Simulation summary

Calculations on silicon dissolved at low concentration in FeNi$_3$ (space group I4/mmm) with r2SCAN meta-GGA (remark: it replaces Fe; with a chemical potential of -0.24 eV for the replaced atom) yield a heat of solution from its element of -1.13 eV. With r2SCAN meta-GGA, we obtain for silicon dissolved at low concentration in Hf$_2$Ga (space group I4/mcm) (remark: it replaces Ga; with a chemical potential of -1.4 eV for the replaced atom) a heat of solution from its element of -2.37 eV. Calculations on zinc dissolved at low concentration in V$_6$C$_5$ (space group P3$_1$12) with r2SCAN meta-GGA (remark: it replaces V; with a chemical potential of -1.21 eV for the replaced atom) yield a heat of solution from its element of 2.45 eV. Calculations on vanadium dissolved at low concentration in Cr3Si-type triniobium aluminide with r2SCAN meta-GGA (remark: it replaces Al; with a chemical potential of -1.05 eV for the replaced atom) yield a heat of solution from its element of -0.61 eV.